With r²SCAN+rVV10, we obtain for PrKSiSe$_{4}$ (#4) a mean Bader charge on potassium atoms of 0.84 e, a mean Bader charge on praseodymium atoms of 1.91 e, a mean Bader charge on silicon atoms of 2.27 e and a mean Bader charge on selenium atoms of -1.25 e. Calculations on Bi$_{2}$Au$_{4}$Ba (#139) with r²SCAN+rVV10 yield a mean Bader charge on barium atoms of 1.37 e, a mean Bader charge on gold atoms of -0.54 e and a mean Bader charge on bismuth atoms of 0.40 e. With r2SCAN, we obtain for V$_{8}$Ge$_{2}$C$_{3}$N$_{3}$ (#164) a mean Bader charge on vanadium atoms of 1.46 e, a mean Bader charge on germanium atoms of -0.78 e, a mean Bader charge on carbon atoms of -1.67 e and a mean Bader charge on nitrogen atoms of -1.71 e. Calculations on ScGe (I41/amd) with r2SCAN yield a mean Bader charge on scandium atoms of 1.47 e and a mean Bader charge on germanium atoms of -1.47 e.